Computed values

formula; symmetry; theory; result
CsGaS2-mC16; -; r2SCAN+rVV10; "m*_DOS (electrons) 2.2 m0; effective density of states in the conduction band at 300 K 8.2e+19 cm^-3; gap to the next-higher conduction band 0.21 eV; hole effective mass mp* 2.7 m0; mdh* 4.6 m0; Nv at 300 K 2.5e+20 cm^-3"
Y5CuW8O32; C2, no. 5; DFT-r2SCAN; "m*_DOS (electrons) 3.3 m0; effective density of states in the conduction band at 300 K 1.5e+20 cm^-3; gap to the next-higher conduction band 0.28 eV; mdh* 19 m0; Nv at 300 K 2.1e+21 cm^-3; energy spacing of the two uppermost valence bands 0.21 eV"
Ni2Mn3Fe(PO4)6; P1, no. 1; r2SCAN+U; "m*_DOS (electrons) 2.0 m0; effective density of states in the conduction band at 300 K 7.1e+19 cm^-3; separation between the lowest conduction band and the next one of the same spin 0.40 eV; energy offset to the CBM of the other spin channel 0.38 eV; hole effective mass mp* 3.3 m0; mdh* 3.8 m0"
C9H12Cl2CuN4; P-1; r2SCAN+rVV10; "m*_DOS (electrons) 12 m0; effective density of states in the conduction band at 300 K 1.1e+21 cm^-3; separation between the lowest conduction band and the next one of the same spin 0.01 eV; energy offset to the CBM of the other spin channel 1.88 eV; hole effective mass mp* 13 m0; mdh* 6.8 m0"
CaLaON; Pbcm, no. 57; DFT-r2SCAN; "m*_DOS (electrons) 0.75 m0; effective density of states in the conduction band at 300 K 1.6e+19 cm^-3; gap to the next-higher conduction band 0.23 eV; hole effective mass mp* 0.92 m0; mdh* 3.8 m0; Nv at 300 K 1.8e+20 cm^-3"
SrCuMg(PO4)2; P-1, no. 2; DFT-r2SCAN; "m*_DOS (electrons) 16 m0; effective density of states in the conduction band at 300 K 1.5e+21 cm^-3; separation between the lowest conduction band and the next one of the same spin 3.20 eV; hole effective mass mp* 8.0 m0; mdh* 12 m0; Nv at 300 K 9.9e+20 cm^-3"
Rb2BaP2O6; C2/m; DFT-r2SCAN; "m*_DOS (electrons) 0.73 m0; effective density of states in the conduction band at 300 K 1.6e+19 cm^-3; gap to the next-higher conduction band 0.85 eV; hole effective mass mp* 1.9 m0; mdh* 2.9 m0; Nv at 300 K 1.2e+20 cm^-3"
Sr3ZnAl4O10; Pca21, no. 29; DFT-r2SCAN; "m*_DOS (electrons) 0.43 m0; effective density of states in the conduction band at 300 K 7.1e+18 cm^-3; gap to the next-higher conduction band 0.51 eV; hole effective mass mp* 10 m0; mdh* 11 m0; Nv at 300 K 9.3e+20 cm^-3"
Na2MgSiO4; Pna21, no. 33; DFT-r2SCAN; "m*_DOS (electrons) 0.46 m0; effective density of states in the conduction band at 300 K 7.8e+18 cm^-3; gap to the next-higher conduction band 1.55 eV; hole effective mass mp* 13 m0; mdh* 21 m0; Nv at 300 K 2.4e+21 cm^-3"
Ba(AsF6)F; P-1, no. 2; DFT-r2SCAN; "m*_DOS (electrons) 1.0 m0; effective density of states in the conduction band at 300 K 2.5e+19 cm^-3; gap to the next-higher conduction band 0.59 eV; hole effective mass mp* 3.3 m0; mdh* 11 m0; Nv at 300 K 8.9e+20 cm^-3"
K2PmInCl6; R3, no. 146; r2SCAN+rVV10; "m*_DOS (electrons) 7.4 m0; effective density of states in the conduction band at 300 K 5.1e+20 cm^-3; gap to the next-higher conduction band 0.08 eV; hole effective mass mp* 2.0 m0; mdh* 2.2 m0; Nv at 300 K 8.2e+19 cm^-3"
NaInP2S6; Fdd2; r2SCAN+rVV10; "m*_DOS (electrons) 1.7 m0; effective density of states in the conduction band at 300 K 5.7e+19 cm^-3; gap to the next-higher conduction band 0.33 eV; hole effective mass mp* 5.0 m0; mdh* 7.7 m0; Nv at 300 K 5.3e+20 cm^-3"
C15H17NO2; P-1, no. 2; r2SCAN+rVV10; "m*_DOS (electrons) 9.0 m0; effective density of states in the conduction band at 300 K 6.8e+20 cm^-3; gap to the next-higher conduction band 0.01 eV; hole effective mass mp* 11 m0; mdh* 9.0 m0; Nv at 300 K 6.8e+20 cm^-3"
CsMgZn3As2P; Pmm2; DFT-r2SCAN; "m*_DOS (electrons) 0.43 m0; effective density of states in the conduction band at 300 K 7e+18 cm^-3; gap to the next-higher conduction band 0.93 eV; hole effective mass mp* 0.65 m0; mdh* 1.5 m0; Nv at 300 K 4.7e+19 cm^-3"
Na2TlCrF8; Cmmm, no. 65; r2SCAN+U; "m*_DOS (electrons) 1.1 m0; effective density of states in the conduction band at 300 K 2.8e+19 cm^-3; separation between the lowest conduction band and the next one of the same spin 0.16 eV; hole effective mass mp* 42 m0; mdh* 15 m0; Nv at 300 K 1.4e+21 cm^-3"
Sr9H14O2; P-3, no. 147; DFT-r2SCAN; "m*_DOS (electrons) 2.5 m0; effective density of states in the conduction band at 300 K 9.9e+19 cm^-3; gap to the next-higher conduction band 0.14 eV; hole effective mass mp* 2.9 m0; mdh* 2.5 m0; Nv at 300 K 9.9e+19 cm^-3"
Sr6GaN5; P63/mcm, no. 193; DFT-r2SCAN; "m*_DOS (electrons) 0.34 m0; effective density of states in the conduction band at 300 K 5e+18 cm^-3; gap to the next-higher conduction band 1.14 eV; hole effective mass mp* 2.8 m0; mdh* 2.5 m0; Nv at 300 K 9.8e+19 cm^-3"
AlSiPo; R-3m, no. 166; r2SCAN+rVV10; "m*_DOS (electrons) 1.9 m0; effective density of states in the conduction band at 300 K 6.5e+19 cm^-3; gap to the next-higher conduction band 0.02 eV; hole effective mass mp* 0.30 m0; mdh* 0.46 m0; Nv at 300 K 7.8e+18 cm^-3"
KLiB2Br8; R-3; r2SCAN+rVV10; "m*_DOS (electrons) 5.4 m0; effective density of states in the conduction band at 300 K 3.2e+20 cm^-3; gap to the next-higher conduction band 0.00 eV; hole effective mass mp* 4.7 m0; mdh* 12 m0; Nv at 300 K 1e+21 cm^-3"
K3AmF7; Cm, no. 8; DFT-r2SCAN; "m*_DOS (electrons) 24 m0; effective density of states in the conduction band at 300 K 2.9e+21 cm^-3; separation between the lowest conduction band and the next one of the same spin 0.31 eV; energy offset to the CBM of the other spin channel 1.88 eV; mdh* 18 m0; Nv at 300 K 2e+21 cm^-3"
CsNa2GdBr6; R3, no. 146; r2SCAN+rVV10; "m*_DOS (electrons) 30 m0; effective density of states in the conduction band at 300 K 4.2e+21 cm^-3; separation between the lowest conduction band and the next one of the same spin 0.03 eV; energy offset to the CBM of the other spin channel 1.18 eV; hole effective mass mp* 3.4 m0; mdh* 12 m0"
C16H13FN2O6; P21, no. 4; r2SCAN+rVV10; "m*_DOS (electrons) 17 m0; effective density of states in the conduction band at 300 K 1.7e+21 cm^-3; gap to the next-higher conduction band 0.00 eV; mdh* 21 m0; Nv at 300 K 2.5e+21 cm^-3; energy spacing of the two uppermost valence bands 0.00 eV"
Rb2Rh2US6; C2/m, no. 12; DFT-r2SCAN; "m*_DOS (electrons) 2.2 m0; effective density of states in the conduction band at 300 K 8e+19 cm^-3; separation between the lowest conduction band and the next one of the same spin 0.28 eV; hole effective mass mp* 22 m0; mdh* 16 m0; Nv at 300 K 1.5e+21 cm^-3"
Rb2TeO3; C2/m; DFT-r2SCAN; "m*_DOS (electrons) 2.2 m0; effective density of states in the conduction band at 300 K 7.9e+19 cm^-3; gap to the next-higher conduction band 0.56 eV; hole effective mass mp* 6.0 m0; mdh* 9.9 m0; Nv at 300 K 7.8e+20 cm^-3"